Computed values

HgMgNF [No. 156]
functional: DFT (PBE)
volume of the unit cell (4 atoms): 66.64 Å³
volume per atom: 16.66 Å³

MgSiAs2 [Pna21]
functional: DFT (r2SCAN)
volume of the conventional unit cell: 376.0 Å³
number of formula units Z: 4

Ca3Y7Co9RuC10 [P2]
functional: DFT (r2SCAN)
conventional cell volume: 469.5 Å³
number of atoms in the cell: 30
volume per atom: 15.65 Å³

MnNiPtAl [F-43m]
functional: MS0
cell volume V: 212.8 Å³
number of atoms in the cell: 16
volume per atom: 13.30 Å³

Sn₅BeIr₆B [No. 174]
functional: DFT (r2SCAN)
conventional cell volume: 218.1 Å³
number of formula units Z: 1

Cu₂SrO₄ [No. 65]
functional: hybrid DFT (HSE06)
conventional cell volume: 196.7 Å³
number of atoms in the cell: 14
volume per atom: 14.05 Å³

HgBa₂S₅ [No. 62]
functional: r2SCAN+rVV10
unit cell volume (32 atoms): 875.5 Å³
volume per atom: 27.36 Å³

V₂Ba₂Te₂O₁₁ [No. 11]
functional: r2SCAN+D3
volume of the unit cell (34 atoms): 545.0 Å³

Cs2AgBiCl6 double perovskite [Fm-3m]
functional: DFT (PBEsol)
volume of the conventional unit cell (40 atoms): 1216 Å³

Nb2ZrTiN4 [P3m1]
functional: PET-OMAD-S (machine-learned potential)
conventional cell volume: 83.75 Å³
number of atoms in the cell: 8
volume per atom: 10.47 Å³

GaAl3N2Bi2 [Cmm2]
functional: hybrid DFT (HSE06)
unit cell volume: 318.3 Å³
number of formula units Z: 2
volume per atom: 19.89 Å³

Sn2STe [Amm2]
functional: r2SCAN+rVV10
unit cell volume: 224.0 Å³
number of atoms in the cell: 8

Hg₅CdMg₄Te₁₀ [No. 5]
functional: PET-MAD-S 1.6 (machine-learned potential)
unit-cell volume: 1389 Å³
number of formula units Z: 2

CdMg₃S₄ [No. 215]
functional: PET-OMat-S (machine-learned potential)
unit cell volume: 190.6 Å³
number of formula units Z: 1
volume per atom: 23.83 Å³

LiRhTe2 [P-3m1]
functional: DFT (r2SCAN)
unit cell volume (Z = 1): 87.58 Å³
volume per atom: 21.90 Å³

PdNi₃Ge₄ [No. 6]
functional: DFT (PBEsol)
volume of the conventional unit cell (8 atoms): 110.6 Å³